DFT results

Crystal, Symmetry, System, Method, Remark, Result, measured
MgCo2Ge2, I4/mmm, -, r²SCAN, -, formation energy relative to the convex hull 84 meV per atom; cohesive energy (E_coh) 3.87 eV atom⁻¹; DOS at EF 0.38 per eV per atom; γ_bare 4.50 mJ/(mol K²); mass per unit volume 6.49 g/cc, -
La5PdSn2, No. 139, -, PBEsol+DMFT, -, electronic specific heat coefficient 21.144 mJ/(mol K²), -
CoPt2Cu3, No. 47, +0.5% equibiaxial strain in (001), PBEsol+DMFT, -, electronic specific heat coefficient 51.516 mJ/(mol K²), -
TiGeF6, No. 9, -, "a learned potential, harmonic, on a structure that the potential relaxed and DFT didn't", -, "MLIP ratio of the top to the bottom of the first phonon gap (1 if gapless) 1.05; ZPE (MLIP) 53.5 meV per atom; S_vib (298 K, MLIP) 212.0 J/(mol K)", -
TiMo2S4Se2, No. 164, -, PBEsol+DMFT, -, electronic specific heat coefficient 7.398 mJ/(mol K²), -
YTiFe4, No. 216, -, r²SCAN, -, formation energy relative to the convex hull 37 meV per atom; cohesive energy (E_coh) 4.66 eV atom⁻¹; DOS at EF 0.36 per eV per atom; γ_bare 5.16 mJ/(mol K²); mass per unit volume 6.61 g/cc, -
Cs3CaNp3S8, No. 166, -, r²SCAN+rVV10, -, formation energy relative to the convex hull 15 meV per atom; cohesive energy (E_coh) 4.84 eV atom⁻¹; DOS at EF 0.27 per eV per atom; γ_bare 9.4 mJ/(mol K²); mass per unit volume 5.02 g/cc; formation energy with SOC -1.899 eV atom⁻¹, -
ZnGa12Al6, No. 148, -, r²SCAN, -, formation energy relative to the convex hull 95 meV per atom; cohesive energy (E_coh) 2.91 eV atom⁻¹; DOS at EF 0.39 per eV per atom; γ_bare 17.3 mJ/(mol K²); mass per unit volume 5.03 g/cc, -
V5W4Al, P4/mmm, -, r²SCAN, -, formation energy relative to the convex hull 51 meV per atom; cohesive energy (E_coh) 6.00 eV atom⁻¹; DOS at EF 0.62 per eV per atom; γ_bare 14.7 mJ/(mol K²); mass per unit volume 11.69 g/cc; formation energy with SOC -0.107 eV atom⁻¹, -
TiCo2Ga5, I4/mmm, -, r²SCAN, -, formation energy relative to the convex hull 46 meV per atom; cohesive energy (E_coh) 3.82 eV atom⁻¹; DOS at EF 0.47 per eV per atom; γ_bare 8.80 mJ/(mol K²); mass per unit volume 7.86 g/cc, -
LaCrAsO, No. 129, -, r²SCAN, -, isochoric molar heat capacity at 50 K 25.6 J/(mol K); isochoric molar heat capacity at 100 K 54.8 J/(mol K); isochoric molar heat capacity at 200 K 81.2 J/(mol K); isochoric molar heat capacity at 298 K 90.0 J/(mol K); isochoric molar heat capacity at 600 K 97.2 J/(mol K); isochoric molar heat capacity at 1000 K 98.8 J/(mol K), -
Nb3Al2C, No. 213, -, r²SCAN, -, isochoric molar heat capacity at 50 K 15.0 J/(mol K); isochoric molar heat capacity at 100 K 57.6 J/(mol K); isochoric molar heat capacity at 200 K 105.6 J/(mol K); isochoric molar heat capacity at 298 K 124.8 J/(mol K); isochoric molar heat capacity at 600 K 142.2 J/(mol K); isochoric molar heat capacity at 1000 K 147.0 J/(mol K), -
ordered Hf0.5Ti0.5Zn, No. 123, -, PBEsol+DMFT, -, electronic specific heat coefficient 4.786 mJ/(mol K²), -
LaTiPt2Ga, No. 119, -, PBEsol+DMFT, -, electronic specific heat coefficient 9.560 mJ/(mol K²), -
VC, Cmcm, -, PBEsol+DMFT, -, electronic specific heat coefficient 2.822 mJ/(mol K²), VC (Fm-3m): Sommerfeld coefficient = 3.14 mJ/(mol K²) (nearly stoichiometric composition)
YScI4, No. 10, -, r²SCAN+rVV10, -, formation energy relative to the convex hull 57 meV per atom; cohesive energy (E_coh) 3.75 eV atom⁻¹; DOS at EF 0.53 per eV per atom; γ_bare 7.44 mJ/(mol K²); mass per unit volume 5.10 g/cc; formation energy with SOC -1.334 eV atom⁻¹, -
amorphous Fe44Co36B20, -, -, r²SCAN, a learned potential made the glass, vibrational contribution to the entropy at 300 K 3.03 k_B per atom; zero-point vibrational energy (ZPVE) 48.6 meV per atom, -
Pd2Tl, Pnma, -, "r²SCAN, quasi-harmonic to first order, at constant pressure, with the electrons' part, if any", -, r2SCAN isobaric heat capacity at 300 K 77.1 J/(mol K), -
ZrNbN, No. 129, -, "r²SCAN, quasi-harmonic to first order, at constant pressure, with the electrons' part, if any", -, r2SCAN isobaric heat capacity at 300 K 64.5 J/(mol K), -
Pt3Cu4Au, No. 139, -, r²SCAN, -, formation energy relative to the convex hull 13 meV per atom; cohesive energy (E_coh) 4.65 eV atom⁻¹; DOS at EF 0.36 per eV per atom; γ_bare 6.72 mJ/(mol K²); mass per unit volume 15.71 g/cc; formation energy with SOC -0.138 eV atom⁻¹, -
CuGa3As2Se2, P-4m2, -, PET-OMAD-S (machine-learned potential), -, min. optical phonon freq. at Γ (imag. as negative) 57.25 cm-1; mean linear expansion coefficient α at 300 K 7.797 ppm/°C; Grüneisen parameter at 300 K 0.857; Cp(300 K) 189.12 J/(mol K); absolute entropy at 298.15 K 282.72 J/(mol K), -
K4CdCl6, R-3c, -, r²SCAN+rVV10, -, phonon entropy at 50 K 60 J/(mol K); phonon entropy at 100 K 173 J/(mol K); phonon entropy at 200 K 334 J/(mol K); phonon entropy at 298 K 439 J/(mol K); phonon entropy at 600 K 627 J/(mol K); phonon entropy at 1000 K 767 J/(mol K), -
Sr2(SeO4)F2, No. 15, -, r²SCAN, -, isochoric molar heat capacity at 50 K 40.5 J/(mol K); isochoric molar heat capacity at 100 K 95.4 J/(mol K); isochoric molar heat capacity at 200 K 153.0 J/(mol K); isochoric molar heat capacity at 298 K 179.1 J/(mol K); isochoric molar heat capacity at 600 K 208.8 J/(mol K); isochoric molar heat capacity at 1000 K 218.7 J/(mol K), -
amorphous aluminum yttrium oxynitride (Al0.54Y0.46O1.245N0.17), -, -, r²SCAN+rVV10, a learned potential made the glass, vibrational contribution to the entropy at 300 K 2.07 k_B per atom; zero-point vibrational energy (ZPVE) 76.6 meV per atom, -